First-principles data

crystal & symmetry & functional & cell volume V [Å³] & number of atoms in the cell & volume per atom [Å³] \\
\hline
ZnSnN2 & P3m1 & PET-OMat-S (machine-learned potential) & 56.17 & 4 & 14.04 \\
half-Heusler magnesium silver antimonide & - & LDA & 262.8 & 12 & 21.90 \\